Computed values

Compound, Symmetry, Theory, Remark, Result
tetragonal In₂PSb, No. 122, GGA-PBEsol, -, volume of the unit cell 474.0 Å³; number of formula units Z 4
rhombohedral SrSnSe₂, No. 166, LDA, -, "volume of the unit cell (hexagonal axes, Z = 3) 332.8 Å³"
rhombohedral K₃Bi₃NpSe₈, No. 166, r2SCAN+rVV10, -, volume of the unit cell (hexagonal axes) 1426 Å³; number of atoms in the cell 45
monoclinic CuNiGe₃O₈, No. 8, HSE, -, volume of the unit cell (26 atoms) 266.9 Å³
orthorhombic LaGaO₃, No. 74, r²SCAN, -, volume of the unit cell 235.8 Å³; number of atoms in the cell 20; volume per atom 11.79 Å³
monoclinic Cs₂TiBrI₄Cl, No. 8, LDA, -, volume of the unit cell 633.3 Å³; number of formula units Z 2
monoclinic Pd₄GeSi₃, No. 6, PW91, -, volume of the unit cell 124.8 Å³; number of formula units Z 1
trigonal HfW₃S₆Te₂, No. 156, HSE06+D3(BJ), -, volume of the unit cell 229.5 Å³; number of atoms in the cell 12
Ba24Hf5RuO36, P-3, r²SCAN, -, volume of the unit cell (66 atoms) 1198 Å³; volume per atom 18.15 Å³
tetragonal TaVIr₂, No. 123, GGA-PBEsol, -, volume of the unit cell (4 atoms) 58.10 Å³
rhombohedral Ca₂Pr₃As₄Br, No. 166, r2SCAN+rVV10, -, volume of the unit cell (hexagonal axes) 837.6 Å³; number of atoms in the cell 30
Au2GeTe, R-3m, r²SCAN, -, volume of the unit cell (hexagonal axes) 257.9 Å³; number of atoms in the cell 12
rhombohedral MgMnO₂, No. 166, r2SCAN+U, -, volume of the unit cell (hexagonal axes) 121.7 Å³; number of formula units Z 3
In, Pm-3m, GGA-PBE, doubtful, volume of the unit cell 28.91 Å³; number of atoms in the cell 1
cubic Ba₂CuWO₆, No. 225, PET-OMat-S (machine-learned potential), -, volume of the unit cell (40 atoms) 554.7 Å³
orthorhombic NbP, No. 63, GGA-PBE, -, volume of the unit cell (Z = 4) 123.8 Å³
orthorhombic ZrNb₆Au, No. 38, r²SCAN, -, volume of the unit cell 294.2 Å³; number of atoms in the cell 16; volume per atom 18.39 Å³
hexagonal Y₃Rh₂ZnIn₃, No. 189, PET-OMAD-S (machine-learned potential), -, volume of the unit cell (9 atoms) 186.9 Å³
monoclinic La₄Al₃PtGe₄, No. 5, GGA-PBEsol, -, volume of the unit cell 549.3 Å³; number of formula units Z 2; volume per atom 22.89 Å³
tetragonal Zn₈In, No. 139, GGA-PBEsol, -, volume of the unit cell 276.1 Å³; number of formula units Z 2; volume per atom 15.34 Å³
tetragonal Ta₅Cr₄Fe, No. 123, r²SCAN, -, volume of the unit cell 146.9 Å³; number of atoms in the cell 10
trigonal NaAgGa₂O₄, No. 164, r2SCANh, -, volume of the unit cell 87.92 Å³; number of atoms in the cell 8
monoclinic InAl₃P₂As₂, No. 8, r²SCAN, -, volume of the unit cell (16 atoms) 365.8 Å³
Hf7Ti2Bi6, P-3c1, r²SCAN, -, volume of the unit cell 784.8 Å³; number of formula units Z 2
orthorhombic Np₂ClF₆, No. 71, r2SCAN+U, -, volume of the unit cell 280.4 Å³; number of atoms in the cell 18
Al4PAs2Sb, Pmm2, LDA, -, volume of the unit cell 184.8 Å³; number of atoms in the cell 8
tetragonal Bi₂O₂S, No. 139, r²SCAN, -, volume of the unit cell 177.3 Å³; number of atoms in the cell 10
trigonal Pb₃Zr₂TiO₉, No. 156, SevenNet-0 (machine-learned potential), -, volume of the unit cell 216.5 Å³; number of formula units Z 1
Sn2C3Si3, Cm, GGA-PBEsol, -, volume of the unit cell (16 atoms) 242.3 Å³
monoclinic HfTaSeTe₃, No. 6, rVV10, -, volume of the unit cell 169.6 Å³; number of formula units Z 1; volume per atom 28.26 Å³
hexagonal W₂PN, No. 187, r²SCAN, -, volume of the unit cell (4 atoms) 48.76 Å³; volume per atom 12.19 Å³
AlInSe4, C2/m, optPBE-vdW, -, volume of the unit cell (24 atoms) 615.9 Å³